Computed values

Cs₂InP (space group Amm2, #38) by r²SCAN+rVV10 -> average volume of cesium atoms by Bader partitioning 41.8 Å³, average volume of indium atoms by Bader partitioning 38.8 Å³, average volume of phosphorus atoms by Bader partitioning 40.0 Å³